Computed values

MnNi4Pt (space group F-43m, No. 216) by r2SCAN → energy above the convex hull 115 meV/atom, crystal binding energy relative to isolated atoms 4.72 eV per atom, total density of states (TDOS) at E_F 0.95 per eV per atom, bare electronic specific heat coefficient γ 13.44 mJ/(mol K²), mass density 11.21 g/cm3, formation enthalpy with spin-orbit coupling -0.135 eV per atom
La8CoAu2 (space group C2/m, No. 12) by r2SCAN → energy above the convex hull 44 meV/atom, crystal binding energy relative to isolated atoms 4.23 eV per atom, total density of states (TDOS) at E_F 0.92 per eV per atom, bare electronic specific heat coefficient γ 23.9 mJ/(mol K²), mass density 7.79 g/cm3, formation enthalpy with spin-orbit coupling -0.337 eV per atom
LiSr2Pt4Ge3 (space group P-4m2) by r2SCAN → energy above the convex hull 0.0 meV/atom, crystal binding energy relative to isolated atoms 4.82 eV per atom, total density of states (TDOS) at E_F 0.47 per eV per atom, bare electronic specific heat coefficient γ 11.1 mJ/(mol K²), mass density 10.12 g/cm3, formation enthalpy with spin-orbit coupling -0.840 eV per atom
LaNi2Cu10 (space group Fmmm, No. 69) by r2SCAN → energy above the convex hull 43 meV/atom, crystal binding energy relative to isolated atoms 4.07 eV per atom, total density of states (TDOS) at E_F 0.51 per eV per atom, bare electronic specific heat coefficient γ 15.7 mJ/(mol K²), mass density 8.69 g/cm3